Calculated properties

When trigonal Cd$_2$BeSe$_3$ in P3m1, no. 156 is calculated with PET-OMat-S+D3(BJ) (machine-learned potential), the minimum optical phonon frequency ω$_{min}$ at the Γ point (imaginary modes negative) is 22.43 1/cm.
We ran r2SCAN on monoclinic SnCdAg$_2$S$_4$ in Pm, no. 6 (+4.5% uniaxial strain along [100], other dimensions held) and found that its minimum optical phonon frequency ω$_{min}$ at the Γ point (imaginary modes negative) is 30.54 1/cm.
We ran r2SCAN on triclinic ordered PtI$_{0.5}$Br$_{1.5}$ in P1, no. 1 (-2% biaxial strain in the (001) plane) and found that its minimum optical phonon frequency ω$_{min}$ at the Γ point (imaginary modes negative) is 31.56 1/cm, its average high-frequency dielectric constant is 6.418 and its orientationally averaged refractive index in the long-wavelength limit is 2.533.
When orthorhombic Mo$_3$Nb$_2$Ti in Cmm2, no. 35 (+3.6% biaxial strain in the (100) plane) is calculated with r2SCAN, the minimum optical phonon frequency ω$_{min}$ at the Γ point (imaginary modes negative) is 59.17 1/cm.
We ran PET-MAD-S 1.6 (machine-learned potential) on orthorhombic InCu$_2$ in Cmcm, no. 63 (at 2 GPa) and found that its minimum optical phonon frequency ω$_{min}$ at the Γ point (imaginary modes negative) is 86.16 1/cm.
We ran rVV10 on trigonal TiSn$_4$S$_4$Se$_6$ in P3m1, no. 156 (+1.5% biaxial strain in the (0001) plane) and found that its minimum optical phonon frequency ω$_{min}$ at the Γ point (imaginary modes negative) is -75.82 1/cm.
We ran PBEsol on trigonal In$_2$Sc$_3$YN$_6$ in P3m1, no. 156 (+4.5% biaxial strain in the (10-10) plane) and found that its minimum optical phonon frequency ω$_{min}$ at the Γ point (imaginary modes negative) is 49.38 1/cm.
We ran rVV10 on SnPt2S4Se2 in P3m1 and found that its minimum optical phonon frequency ω$_{min}$ at the Γ point (imaginary modes negative) is 25.56 1/cm.
When In5AlP4Sb2 in P3m1 (+0.75% uniaxial strain along [1-100]) is calculated with r2SCAN, the minimum optical phonon frequency ω$_{min}$ at the Γ point (imaginary modes negative) is 26.48 1/cm.
When In2GaAl2As5 in R3m is calculated with PBEsol, the minimum optical phonon frequency ω$_{min}$ at the Γ point (imaginary modes negative) is 34.45 1/cm, the Tr(κ$_L$)/3 at 300 K is 15.31 W/(m·K), the κ$_{lat}$ ⊥ c at 300 K is 18.20 W/(m·K) and the isotopically pure lattice thermal conductivity κ$_{pure}$ at 300 K, averaged over x, y and z is 15.36 W/(m·K).
We ran PBEsol on tetragonal Ru$_5$NiPd$_2$ in I4/mmm, no. 139 and found that its minimum optical phonon frequency ω$_{min}$ at the Γ point (imaginary modes negative) is 92.25 1/cm.
We ran PBEsol on Y3GaC in Pm-3m (remark: doubtful: differences from other cells or methods may come from unequal k-meshes, smearings or other settings) and found that its minimum optical phonon frequency ω$_{min}$ at the Γ point (imaginary modes negative) is 90.15 1/cm.
We ran r2SCAN on monoclinic BaGeAs$_2$O$_8$ in C2/m, no. 12 (-3% biaxial strain in the (001) plane, other dimensions held) and found that its minimum optical phonon frequency ω$_{min}$ at the Γ point (imaginary modes negative) is 82.66 1/cm, its average high-frequency dielectric constant is 3.161 and its orientationally averaged refractive index in the long-wavelength limit is 1.778.
We ran PBEsol on tetragonal Al$_4$CuAg$_3$ in P4/mmm, no. 123 and found that its minimum optical phonon frequency ω$_{min}$ at the Γ point (imaginary modes negative) is 56.56 1/cm.
When rhombohedral In$_2$SrP$_2$ in R$\bar{3}$m, no. 166 is calculated with PBEsol, the minimum optical phonon frequency ω$_{min}$ at the Γ point (imaginary modes negative) is 61.63 1/cm.
When monoclinic SnCu$_5$ in C2/m, no. 12 is calculated with PET-OMat-S (machine-learned potential), the minimum optical phonon frequency ω$_{min}$ at the Γ point (imaginary modes negative) is 79.88 1/cm.
We ran EAM (force field) on tetragonal Ag$_8$Ni in I4/mmm, no. 139 and found that its minimum optical phonon frequency ω$_{min}$ at the Γ point (imaginary modes negative) is 85.40 1/cm.
We ran PBEsol on rhombohedral ZnCuIrCa in R3m, no. 160 and found that its minimum optical phonon frequency ω$_{min}$ at the Γ point (imaginary modes negative) is 80.49 1/cm.
When tetragonal WCs$_2$O$_4$ in I$\bar{4}$2m, no. 121 is calculated with HSE06, the minimum optical phonon frequency ω$_{min}$ at the Γ point (imaginary modes negative) is 37.46 1/cm.
When monoclinic ordered Cd$_{0.5}$Zn$_{0.5}$Se$_{0.75}$Te$_{0.25}$ in Cm, no. 8 is calculated with r2SCAN, the minimum optical phonon frequency ω$_{min}$ at the Γ point (imaginary modes negative) is 39.91 1/cm.
When tetragonal AuPd$_3$ in I4/mmm, no. 139 (-2.25% biaxial strain in the (100) plane, other dimensions held) is calculated with r2SCAN, the minimum optical phonon frequency ω$_{min}$ at the Γ point (imaginary modes negative) is 135.9 1/cm.
We ran r2SCAN on orthorhombic Co$_2$Mo in Immm, no. 71 (+3% biaxial strain in the (001) plane, other dimensions held) and found that its minimum optical phonon frequency ω$_{min}$ at the Γ point (imaginary modes negative) is 140.5 1/cm.
We ran r2SCAN on orthorhombic InGa$_3$NAs$_3$ in Pmm2, no. 25 and found that its minimum optical phonon frequency ω$_{min}$ at the Γ point (imaginary modes negative) is 49.21 1/cm.
When monoclinic NiPdTe$_4$ in P2/m, no. 10 (+4.5% shear strain between [001] and [010]) is calculated with r2SCAN+D3(BJ), the minimum optical phonon frequency ω$_{min}$ at the Γ point (imaginary modes negative) is 69.28 1/cm.